Simulation summary

| Formula | Method | Remark | Result |
|---|---|---|---|
| (SiO2)0.771(GeO2)0.104(Al2O3)0.042(ZnO)0.083 glass | r²SCAN+rVV10 | a learned potential made the glass | density 2.482 g/cm³; Young's modulus 60.994 GPa; mean coordination of the cations 3.995; mean bond length 1.674 Å; formation energy -2.757 eV/atom |
| pyrochlore Y2Nb2O7 | r²SCAN | - | density 5.76 g/cm³; energy above competing phases 79 meV/atom; cohesive energy 7.03 eV/atom; states at Fermi level 0.03 per eV per atom |